crystal  symmetry  system  theory  remark  result
Al₂ZnGeN₄(110) surface  I4̄2m, tetragonal  terminated by N over 2 Al, from the bulk band edges  HSE06  -  surface electron affinity χ 2.59 eV
CaAgAu2Ga2  P-3m1  -  r2SCAN  -  E_form -0.49 eV per atom
BiCeK₂Se₄  P2/m, monoclinic  -  HSE06  -  computed E_g 2.47 eV
LaGaAl2  Ama2  -  r2SCAN  -  width of the photon-energy range with hyperbolic dispersion 0.00 eV; avg. Im ε_inter for λ from 800 to 2500 nm 38
Na(C₂H₅O₂N)(NO₃)  Cc, monoclinic  -  r2SCAN  -  electron–LO-phonon coupling constant α_e 13.6; hole Fröhlich coupling constant 13.2; average longitudinal optical (LO) phonon energy 35 meV
ZnWO4  P2/c  -  strained cells' levels (r2SCAN, without spin-orbit coupling)  -  electron DP constant 1.0 eV
Cd₂Ca₃  Immm, orthorhombic  -  PBEsol  -  lowest zone-center optical phonon frequency (negative if imaginary) 51.40 1/cm
MgBa₄Si₂N₆(010) surface  Fddd, orthorhombic  terminated by N over Ba₄MgSi₂N₄, from the bulk band edges  r2SCAN  -  E_vac − E_VBM 2.78 eV
ScCu2Ga3  Immm  -  r2SCAN  -  volume per atom 15.6 Å³/atom
alpha-As₂Te₃  C2/m, monoclinic  -  HSE06 + spin-orbit coupling  -  relaxation-time-normalized electrical conductivity of the undoped crystal along its most conductive axis at 300 K 7.9e-05 ×10¹⁸ per Ω m s; relaxation-time-normalized electrical conductivity of the undoped crystal along its most conductive axis at 600 K 0.056 ×10¹⁸ per Ω m s; relaxation-time-normalized electrical conductivity of the undoped crystal along its most conductive axis at 900 K 0.65 ×10¹⁸ per Ω m s; relaxation-time-normalized conductivity at 300 K (undoped, second-highest principal value) 3.5e-05 ×10¹⁸ per Ω m s; relaxation-time-normalized conductivity at 600 K (undoped, second-highest principal value) 0.025 ×10¹⁸ per Ω m s; relaxation-time-normalized conductivity at 900 K (undoped, second-highest principal value) 0.30 ×10¹⁸ per Ω m s
V₂AlC(0001)/CuRhO₂(112̄0)  -  -  r2SCAN+rVV10  -  shortest interatomic distance across the interface 1.78 angstrom; interface dipole potential 0.21 eV
Sr2IrPd3Sn4  P-4m2  -  r2SCAN  -  closest Ir–Sn contact distance 2.65 angstrom; closest Pd–Sn contact distance 2.65 angstrom; closest Sr–Pd contact distance 3.47 angstrom
AlAu₆Zr  C2/m, monoclinic  -  r2SCAN  -  CIELAB lightness L* 81; colour parameter a* 2; yellowness (b*) 2; C*_ab 3
BaAl₂(CO₃)₂(OH)₄·3H₂O  P1̄, triclinic  -  HSE06  -  computed E_g 7.39 eV
CuBaSb(112̄0) surface  P6₃/mmc, hexagonal  t_film = 4.5 Å  N12-SX  -  computed lowest direct band-gap energy E_dir 1.599 eV
B2 RhAl  Pm-3m  -1% uniaxial strain along [110]  PBEsol  without LO-TO splitting  highest phonon wavenumber at q = 0 (without LO–TO splitting) 300 1/cm